Task: estimate the PBEsol result for CoFe (space group Cmme).
Answer: maximum first-shell Fe–neighbour separation r_max 2.436 Å